{"compound": "TiCo4Ga3", "space_group": "Pmmm", "method": "MACE-MPA-0 (machine-learned potential)", "volume of the unit cell (Z = 1) [Å³]": 97.74}
{"compound": "Nb3Ni2Si", "space_group": "Fd-3m", "method": "DFT (r2SCAN)", "unit cell volume [Å³]": 1387, "number of atoms in the cell": 96, "volume per atom [Å³]": 14.45}
{"compound": "BaVC", "space_group": "Cm", "method": "DFT (r2SCAN)", "unit cell volume (Z = 48) [Å³]": 3864}
{"compound": "Li4Ca2MgSi2N6", "space_group": "C2/m", "method": "DFT (r2SCAN)", "cell volume V (Z = 2) [Å³]": 320.4}
{"compound": "PbSc7In7ZrF48", "space_group": "P1", "method": "r2SCAN0", "cell volume V (64 atoms) [Å³]": 1025}
{"compound": "Hf2ZnC", "space_group": "P6_3/mmc", "method": "DFT (r2SCAN)", "volume of the conventional unit cell (Z = 2) [Å³]": 129.9}
{"compound": "SnHfSi2O8", "space_group": "Imm2", "method": "DFT (r2SCAN)", "unit cell volume [Å³]": 241.2, "number of formula units Z": 2, "volume per atom [Å³]": 10.05}
{"compound": "HfSnGe2O8", "space_group": "P2/m", "method": "SevenNet-0 (machine-learned potential)", "unit cell volume [Å³]": 133.9, "number of formula units Z": 1}